According to DFT-r2SCAN, Ca₅In₄Ga [P4/mmm] has an energy above the ground-state hull of 19 meV atom⁻¹, an atomisation energy per atom of 2.84 eV per atom, a N(E_F) of 0.43 per eV per atom, a γ_bare of 10.2 mJ/(mol K²) and a D_calc of 4.40 g/cm³. According to DFT-r2SCAN, GaBNP [Pmc2₁] has a lowest zone-center optical phonon frequency (negative if imaginary) of 137.6 cm^-1, a coefficient of linear expansion at 300 K averaged over the three principal axes of 4.432 ppm/°C, a mean Gruneisen parameter ⟨γ⟩ (300 K) of 0.949, a heat capacity at 300 K under constant pressure of 67.68 J/(mol K) and an entropy S at T = 298.15 K of 56.80 J/(mol K). At the PBEsol+DMFT level, TiB [Pnma] shows a Sommerfeld coefficient γ of 2.682 mJ/(mol K²). In experiments on it, the Sommerfeld coefficient is 2.96 mJ/(mol K²). At the PBEsol+DMFT level, Ta₃MnIr₄ [Cmmm] shows a Sommerfeld coefficient γ of 33.592 mJ/(mol K²).